Simulation summary

Calculations on Nb2B3 (Imm2) with r²SCAN-L yield a cell volume V of 107.5 Å³ and a number of formula units Z of 2.

With r²SCAN, we obtain for WMo₂Co₃P₃ (No. 38) a conventional cell volume (Z = 2) of 215.5 Å³ and a volume per atom of 11.97 Å³.

With r²SCAN, we obtain for CeIr₂B₂C (No. 139) a volume of the conventional unit cell of 152.5 Å³ and a number of atoms in the cell of 12.

With r²SCAN+U, we obtain for Li₃V₂O₅ (No. 1) a volume of the unit cell of 172.2 Å³ and a number of formula units Z of 2.

With r²SCAN+rVV10, we obtain for NiSi (No. 59) a unit-cell volume of 44.99 Å³ and a number of formula units Z of 2.

Calculations on NiAg2CuIn2 (P3m1) with SevenNet-0 (machine-learned potential) yield a unit cell volume (6 atoms) of 101.9 Å³.

With r²SCAN, we obtain for ThIrSb (No. 186) a unit-cell volume of 144.6 Å³, a number of atoms in the cell of 6 and a volume per atom of 24.10 Å³.

Calculations on Pb₂NbSnO₆ (No. 123) with PBE yield a conventional cell volume of 141.3 Å³ and a number of formula units Z of 1.

Calculations on SrMgYTaO₆ (No. 216) with HSE06 yield a unit-cell volume (40 atoms) of 488.0 Å³ and a volume per atom of 12.20 Å³.

With MACE-MPA-0 (machine-learned potential), we obtain for CoFe₃B₄ (No. 6) a conventional cell volume (8 atoms) of 62.06 Å³ and a volume per atom of 7.758 Å³.

Calculations on In₂AlGaSe₄ (No. 1) with r²SCAN yield a unit cell volume (8 atoms) of 223.4 Å³.

Calculations on PtNiGe₂ (No. 11) with PBEsol yield a cell volume (8 atoms) of 117.6 Å³ and a volume per atom of 14.69 Å³.